Calculated properties

r2SCAN+rVV10 run on C13H15NO [P-1] finished: C 2p electron count per atom (filled states) = 2.8, DOS-weighted average of E − E_VBM over occupied C 2p states = -4.78 eV, H 1s electron count per atom (filled states) = 0.7, DOS-weighted average of E − E_VBM over occupied H 1s states = -5.22 eV, O 2p electron count per atom (filled states) = 4.7, DOS-weighted average of E − E_VBM over occupied O 2p states = -3.51 eV
r2SCAN run on AgGaAl [P3m1] finished: Ag 4d electron count per atom (filled states) = 9.7, occupied Ag 4d band center relative to the Fermi level = -5.68 eV, Ga 4s electron count per atom (filled states) = 1.2, occupied Ga 4s band center relative to the Fermi level = -5.92 eV, Ga 4p electron count per atom (filled states) = 2.2, occupied Ga 4p band center relative to the Fermi level = -4.10 eV
r2SCAN run on cubic KMgCl3 finished: K 3p electron count per atom (filled states) = 6.0, DOS-weighted average of E − E_VBM over occupied K 3p states = -11.67 eV, Cl 3p electron count per atom (filled states) = 5.8, DOS-weighted average of E − E_VBM over occupied Cl 3p states = -1.46 eV
r2SCAN+U run on Sr4Mn3O8Cl2 [I4/mmm] finished: Mn 3d electron count per atom (filled states) = 4.9, DOS-weighted average of E − E_VBM over occupied Mn 3d states = -4.07 eV, O 2p electron count per atom (filled states) = 5.2, DOS-weighted average of E − E_VBM over occupied O 2p states = -2.91 eV, Cl 3p electron count per atom (filled states) = 5.7, DOS-weighted average of E − E_VBM over occupied Cl 3p states = -3.52 eV
r2SCAN+rVV10 run on La6MgGe2Se14 [P3] finished: Se 4p electron count per atom (filled states) = 4.6, DOS-weighted average of E − E_VBM over occupied Se 4p states = -2.11 eV
r2SCAN+rVV10 run on C24H22ClNO3 [P1] finished: N 2p electron count per atom (filled states) = 3.9, DOS-weighted average of E − E_VBM over occupied N 2p states = -4.20 eV, Cl 3p electron count per atom (filled states) = 5.1, DOS-weighted average of E − E_VBM over occupied Cl 3p states = -3.30 eV
r2SCAN run on La2Ir4Ga3Al [P-4m2] finished: La 5d electron count per atom (filled states) = 2.0, occupied La 5d band center relative to the Fermi level = -3.00 eV, La 4f electron count per atom (filled states) = 0.2, occupied La 4f band center relative to the Fermi level = -2.06 eV, Ir 5d electron count per atom (filled states) = 8.1, occupied Ir 5d band center relative to the Fermi level = -2.65 eV
r2SCAN run on Zr3Co2CuAl3 [P-62m] finished: Zr 4d electron count per atom (filled states) = 3.2, occupied Zr 4d band center relative to the Fermi level = -2.24 eV, Co 3d electron count per atom (filled states) = 7.8, occupied Co 3d band center relative to the Fermi level = -2.10 eV, Cu 3d electron count per atom (filled states) = 9.7, occupied Cu 3d band center relative to the Fermi level = -4.12 eV
r2SCAN run on TaCrB [Pnma] finished: Ta 5d electron count per atom (filled states) = 3.9, occupied Ta 5d band center relative to the Fermi level = -3.15 eV, Cr 3d electron count per atom (filled states) = 5.1, occupied Cr 3d band center relative to the Fermi level = -2.49 eV, B 2p electron count per atom (filled states) = 2.6, occupied B 2p band center relative to the Fermi level = -3.70 eV
r2SCAN run on ordered Zr0.75Ti0.25N [R-3m] finished: Zr 4d electron count per atom (filled states) = 2.4, occupied Zr 4d band center relative to the Fermi level = -4.40 eV, Ti 3d electron count per atom (filled states) = 2.5, occupied Ti 3d band center relative to the Fermi level = -3.54 eV, N 2p electron count per atom (filled states) = 4.2, occupied N 2p band center relative to the Fermi level = -5.32 eV
r2SCAN+rVV10 run on C13H17N3O [Cc] finished: C 2p electron count per atom (filled states) = 2.8, DOS-weighted average of E − E_VBM over occupied C 2p states = -5.05 eV, H 1s electron count per atom (filled states) = 0.7, DOS-weighted average of E − E_VBM over occupied H 1s states = -5.14 eV, O 2p electron count per atom (filled states) = 4.4, DOS-weighted average of E − E_VBM over occupied O 2p states = -3.98 eV
r2SCAN run on Sc3MnAl3Sn2 [P-62m] finished: Sn 5s electron count per atom (filled states) = 1.3, occupied Sn 5s band center relative to the Fermi level = -8.15 eV, Sn 5p electron count per atom (filled states) = 3.2, occupied Sn 5p band center relative to the Fermi level = -3.00 eV